- HfZrO4 [Pc], W_Hf–Sr_Hf pair, ordered arrangement of the alloy atoms: HSE06 hybrid DFT (remark: the host may rearrange around Sr_Hf–W_Hf(+2)) transition level ε(2+/0) measured from the VBM 0.97 eV, transition level ε(2+/0) measured down from the CBM 4.61 eV